DFT results

* ScTiTa2CN3 (P3m1): r2SCAN total magnetic moment per formula unit 0.00 μB
* Al2 Co4 Cr1 Ni1 (R-3m, rhombohedral): r2SCAN (remark: another spin order may be lower) magnetic moment 6.01 μB/formula unit
* Rb2 S6 Tb3 Tl1 (C2/m, monoclinic): HSE06 (remark: another spin order may be lower) magnetic moment 18.0 μB per formula unit
* RuNi4 (R-3m): HSE06 (remark: doubtful: the cell isn't fully relaxed; another spin order may be lower) total magnetic moment 4.86 μB per formula unit
* fergusonite LaNbO4 (C2/c): r2SCAN+rVV10 total magnetic moment per formula unit 0.00 μB
* Mg1 O3 V1 (Cmcm, orthorhombic): PBEsol (remark: other calculations of this phase find no net moment) total spin moment 1.0 μB per formula unit
* Ag2 Hf1 O5 V1 (Pbcn, orthorhombic): r2SCAN+U magnetic moment 0.00 μB/formula unit
* Fe6NO (R-3): r2SCAN (remark: another spin order may be lower) total magnetic moment 17.50 μB/formula unit
* As4 Ca1 Ga2 Si1 (I-42m, tetragonal): r2SCAN net moment 0.00 μB/formula unit
* Hg2Ir2O7 (Fd-3m): r2SCAN (remark: the magnetic order is undecided) magnetic moment 1.16 μB/formula unit
* Ca1 Cr1 O6 Te1 (C2, monoclinic): r2SCAN+U+rVV10 net magnetic moment 0.00 μB/formula unit
* Th3P4-type Nd3Te4: r2SCAN (remark: 4f moments left out) net magnetic moment 0.00 μB per formula unit
* Cd1 Li4 Sb2 (R3m, rhombohedral): r2SCAN+rVV10 magnetic moment 0.00 μB/formula unit
* C3 La2 N6 (R-3c, rhombohedral): HSE06 total magnetic moment 0.00 μB/formula unit
* Co1 Pt8 (I4/mmm, tetragonal): HSE06 magnetic moment 5.16 μB/formula unit
* Sr7P2O4 (I4/mmm): r2SCAN magnetic moment 0.00 μB/formula unit
* Ag3 O1 (P-31m, trigonal): r2SCAN net magnetic moment 0.00 μB/formula unit
* Rb2SnBr5Cl (I4mm): r2SCAN+rVV10 total magnetic moment per formula unit 0.00 μ_B
* Hg1 O1 (Ibca, orthorhombic): r2SCAN+D4 magnetic moment 0.00 μB per formula unit
* Fe5 Pd1 (P-6m2, hexagonal): LDA (VWN) (remark: another spin order may be lower) magnetic moment 2.92 μB/formula unit
* Ag2 V1 (Cmcm, orthorhombic): BLYP (remark: not the ground state) magnetic moment 1.88 μB per formula unit
* Cu1 Hf1 K1 S3 (Cmcm, orthorhombic): r2SCAN+rVV10 magnetic moment 0.00 μB/formula unit
* Fe2 Ir3 (R-3m, rhombohedral): r2SCAN total spin moment 0.00 μB/formula unit
* Co5 La3 O14 Zr1 (P1, triclinic): r2SCAN (remark: another spin order may be lower) magnetic moment 4.00 μB/formula unit
* PbFCl-type BiOBr: vdW-DF-cx magnetic moment 0.00 μB per formula unit
* Rb2MoCl4Br2 (I4/mmm): HSE06 (remark: another spin order may be lower) total spin moment per formula unit 2.00 μB
* Be3 Ni1 Tc2 (P63/mmc, hexagonal): r2SCAN net moment 0.00 μB/formula unit
* S1 Se1 Tl2 (Fmmm, orthorhombic): r2SCAN total spin moment 0.00 μB per formula unit
* BaMg2Te3 (Immm): r2SCAN total spin moment 0.00 μB per formula unit
* rutile GeO2: r2SCAN+rVV10 net magnetic moment 0.00 μB/formula unit
* B2 Ge1 Mn5 (I4/mcm, tetragonal): r2SCAN total spin moment per formula unit 10.61 μB
* Mo2 O6 Sr1 (P21/m, monoclinic): r2SCAN (remark: the magnetic order is undecided) magnetic moment 0.95 μB/formula unit